r2SCAN+rVV10 predicts that the Fe(100) (Im-3m)/MgPd(100) (Pm-3m) interface has a W_sep of 3.37 J/m^2, a shortest nearest-neighbour distance across the interface of 2.52 Å and a work function of the film minus that of the substrate of -0.72 eV. r²SCAN gives Y3Mg2Ag in P4/mmm, No. 123 an imaginary dielectric function ε2 (interband only) at 3 eV of 10 and an imaginary dielectric function ε2 (interband only) at 5 eV of 5.1. rev-vdW-DF2 predicts that Ta2SnS4Se2 in P3m1, No. 156 ((0001)-plane biaxial strain: +1.2%) has a V/N of 21.9 Å³/atom. HSE gives MnFeGe in Cmcm a calculated bandgap of 0.00 eV. r2SCAN and r2SCAN+rVV10 gives MgGaAlTe3Se in P1 an εs of 9.3. r²SCAN predicts that Ca2AuAs in Fm-3m, No. 225 has a K/G of 1.69, a P-wave velocity VP of 4.02 km s⁻¹, a S-wave velocity VS of 2.31 km s⁻¹, an average sound velocity of 2.57 km s⁻¹, a characteristic Debye temperature Θ of 267 K and a κL,min of 0.59 W/(m·K). r2SCAN+rVV10 gives Ba3GdInS6 in R-3c, No. 167 a compression modulus of 54 GPa. HSE gives Si on Y's site next to Si on Y's site in cubic Y2O3 in Ia-3 (remark: the host may rearrange around Si_Y–Si_Y(-2)) an E_bind (positive means attraction) for Si_{Y}′ + Si_{Y}′ ⇌ (Si_{Y}-Si_{Y})′′ of 0.68 eV. LDA gives Ca2H2BrI in P4mm, No. 99 (keeping the Sr2H2BrI lattice) a calculated bandgap of 2.70 eV. HSE gives CdThF6 in Fm-3m, No. 225 a calculated lowest direct bandgap of 8.24 eV, a calculated fundamental gap including spin–orbit effects of 7.22 eV and a calculated direct band gap with SOC of 8.12 eV. r²SCAN gives NbCu3 in Pmmn, No. 59 an electric field gradient (EFG) Vzz at niobium nuclei of -4.30 ×10²¹ V/m², an EFG asymmetry parameter η at the Nb site of 0.91, a magnitude of CQ(Nb) of 33.2 MHz and a highest nuclear quadrupole resonance frequency of niobium of 5.15 MHz. r2SCAN+rVV10 predicts that YAgTeSe in P21 has a mean atoms-in-molecules (AIM) charge on Ag of 0.18 e, a mean atoms-in-molecules (AIM) charge on Y of 1.92 e, a mean atoms-in-molecules (AIM) charge on Te of -0.96 e and a mean atoms-in-molecules (AIM) charge on Se of -1.14 e.